With r2SCAN, we obtain for La8AuZn2 (space group C2/m) an energy above hull (E_hull) of 29 meV per atom, a cohesive energy E_c of 3.71 eV per atom, a density of states at the Fermi energy of 0.85 per eV per atom, a band value of the electronic specific heat coefficient of 22.1 mJ/(mol K²), a crystal density of 6.94 g/cm^3 and a formation energy with SOC of -0.279 eV per atom.